Simulation summary

rhombohedral Cu₃K₂CsP₂ (#166) was studied in r²SCAN, where its unit cell volume (hexagonal axes, Z = 3) equals 589.7 Å³.
hexagonal Au₃CuTh₂ (#191) was studied in PBEsol, where its volume of the conventional unit cell (Z = 2) equals 254.8 Å³ and its volume per atom equals 21.23 Å³.
cubic PbSnMg₄O₈ (#216) was studied in PBE, where its unit-cell volume (56 atoms) equals 670.6 Å³.
Au2Cu (P4/nmm) was studied in r²SCAN, where its unit cell volume (6 atoms) equals 93.17 Å³.
Within r²SCAN, Fe2PdPt5 (I4/mmm) (remark: not the ground state) is found to have a unit cell volume of 234.4 Å³, a number of formula units Z of 2 and a volume per atom of 14.65 Å³.
Within PET-OMat-S (machine-learned potential), γ′-Ni₃Ti is found to have a unit-cell volume (Z = 1) of 46.66 Å³.
Within PBE, Sc (Fm-3m) is found to have a unit cell volume of 98.44 Å³ and a number of atoms in the cell of 4.
Within PBEsol, MgPb2Sn2Te5 (Cm) is found to have a unit cell volume of 621.0 Å³ and a number of atoms in the cell of 20.